DFT results

[AMSET without the carriers' screening of phonons (r2SCAN's bands fitted to HSE06's, with spin-orbit coupling)] BiS3Sc in #161: μh (AMSET, 600 K) = 5 cm²/Vs, p-type PF_max (AMSET, 600 K) = 8.4 μW/(cm K²), S (AMSET, p = 10¹⁹ cm⁻³, T = 600 K) = 468 uV/K, figure of merit zT at 600 K and optimal hole doping, using an assumed value of κl = 0.38, hole mobility μh at 600 K along the second-highest-mobility axis (AMSET) = 5 cm²/Vs, intrinsic hole–polar-phonon scattering rate at 600 K = 317.1 per ps